DFT results

Within PBEsol+DMFT, VZnGa (space group P6₃/mmc) (P = 1.5 GPa) is found to have a γ of 28.035 mJ/(mol K²).
Within PBEsol+DMFT, Ba₃Ni₂O₆ (space group I4/mmm) (biaxially strained by -0.8% in the (100) plane) is found to have a γ of 61.03 mJ/(mol K²).